cubic Ga₅Nd₃O₁₂ (space group Ia3̄d, cubic) | r²SCAN | ΔEf: -2.7 eV/atom
triclinic C₄H₆CoN₁₄ (space group P1̄, triclinic) | r2SCAN+rVV10 | ΔEf: 0.2 eV/atom
tetragonal GaAuSe₂ (space group P4₂/m, tetragonal) | r²SCAN | ΔEf: -0.4 eV/atom
cubic AgCaSb (space group F4̄3m, cubic) | GGA-PBEsol | ΔEf: -0.7 eV/atom
Mg6SSe2Te3 (space group Pm) | GGA-PBEsol | ΔEf: -1.0 eV/atom
Ac4Ir2NCl (space group R-3m), no spin | r2SCAN+D4 | ΔEf: -1.1 eV/atom
triclinic WLi₂Si₂O₇ (space group P1̄, triclinic) | r2SCAN+U | ΔEf: -2.6 eV/atom
monoclinic ordered Hf₀.₅Zr₀.₅Se₂ (space group P2/m, monoclinic) | PET-OMat-S (machine-learned potential) (remark: doubtful: it includes the strain energy of another functional's geometry) | ΔEf: -1.3 eV/atom
triclinic Al₂KBr₈ (space group P1̄, triclinic) | r2SCAN+rVV10 | ΔEf: -1.2 eV/atom
tetragonal RuTaHf₂ (space group P4/mmm, tetragonal) | LDA | ΔEf: -0.3 eV/atom
Sr4SbTe2Cl (space group I4/mmm) | TM | ΔEf: -1.7 eV/atom
tetragonal YMg₅ (space group P4/mmm, tetragonal) | vdW-DF-cx (remark: doubtful: it includes the strain energy of another functional's geometry) | ΔEf: 0.0 eV/atom
rhombohedral AlAgAu₂ (space group R3̄m, rhombohedral) | r2SCAN+D3(BJ) | ΔEf: -0.2 eV/atom
tetragonal Al₂ZnGeN₄ (space group I4̄2m, tetragonal) | r²SCAN | ΔEf: -1.0 eV/atom
Na2TiCl6 (space group P-3m1) | WC (remark: doubtful: it includes the strain energy of another functional's geometry) | ΔEf: -1.7 eV/atom
Ti5Si3 (space group P63/mcm) | GGA-PBE | ΔEf: -0.8 eV/atom; vs lab value: formation enthalpy = -139 kcal/mol, or -0.753 eV/atom (298 K)
monoclinic Tl₂Au₂Cs₂O (space group C2/m, monoclinic) | r²SCAN | ΔEf: -0.5 eV/atom
rhombohedral Fe₂ZnGeN₄ (space group R3̄m, rhombohedral) | r²SCAN | ΔEf: 0.1 eV/atom
monoclinic InSc₇O₁₂ (space group Pm, monoclinic) | r2SCAN+rVV10 | ΔEf: -3.5 eV/atom
cubic Tl₂O₃ | r²SCAN | ΔEf: -0.8 eV/atom; vs lab value: formation enthalpy = -98 kcal/mol, or -0.85 eV/atom (298 K)
WV4C5 (space group P-6m2) | r²SCAN | ΔEf: -0.2 eV/atom
Hf6InSn (space group Pm-3) | r²SCAN | ΔEf: -0.2 eV/atom
monoclinic C₁₄H₁₁FN₂O₃ (space group Cc, monoclinic) | r2SCAN+rVV10 | ΔEf: -0.2 eV/atom
monoclinic C₁₀H₁₀Cl₂N₂ (space group C2/c, monoclinic) | r2SCAN+rVV10 | ΔEf: -0.2 eV/atom